Q: What does r²SCAN give for Hf₂Cr₃Fe (#12)?
A: The average Bader volume per Hf atom is 14.9 Å³, the average Bader volume per Cr atom is 14.9 Å³ and the average Bader volume per Fe atom is 16.4 Å³.